Simulation summary

ordered SrMg0.5Cd1.5SbBi (space group Cm) was studied in MACE-MPA-0 (machine-learned potential), where its conventional cell volume (20 atoms) equals 641.5 Å³ and its volume per atom equals 32.07 Å³. Within r2SCAN meta-GGA, hexagonal VSi2 is found to have a conventional cell volume (9 atoms) of 112.5 Å³.